DFT results

Formula & Symmetry & Functional & Result & experimental value \\
\hline
rock-salt LaO & Fm-3m & phonons alone in r²SCAN, at 300 K & conduction-electron mean free path at 300 K calculated with r2SCAN plus any correction for spin-orbit interaction 2.9 nm; electron-phonon resistivity ρ$_{e}$-ph at T = 300 K 32.23 μΩ·cm & resistivity 270 μΩ cm (NaCl type, 300 K) \\
Sc2ZrN2 & Immm & phonons alone in r²SCAN, at 300 K & conduction-electron mean free path at 300 K calculated with r2SCAN plus any correction for spin-orbit interaction 5.1 nm; ρ$_{ph}$(300 K) from r2SCAN with any SOC correction 27.56 μΩ·cm & - \\
tantalum rhenium silicide (TaReSi) & P-62m, #189 & the Boltzmann equation for a metal (on r²SCAN's electron-phonon coupling, with PBEsol's spin-orbit correction) & conduction-electron mean free path at 300 K calculated with r2SCAN plus any correction for spin-orbit interaction 1.4 nm; ρ$_{ph}$(300 K) from r2SCAN with any SOC correction 164.04 μΩ·cm; r2SCAN square-wire resistivity ρ (w = 8 nm, T = 300 K, any SOC correction included) 106.5 μΩ·cm; r2SCAN Drude scattering time τ of electrons at 300 K, including any SOC correction 3.9 fs; resistivity along the most resistive direction divided by that along the least resistive (r²SCAN, any spin-orbit correction included) 2.54; phonon-limited resistivity at 300 K along the most conductive direction (r2SCAN, with any spin-orbit correction) 97.78 μΩ·cm & - \\
ScZr7 & Immm & phonons alone in r²SCAN, at 300 K & conduction-electron mean free path at 300 K calculated with r2SCAN plus any correction for spin-orbit interaction 5.2 nm; electron-phonon resistivity ρ$_{e}$-ph at T = 300 K 60.48 μΩ·cm & - \\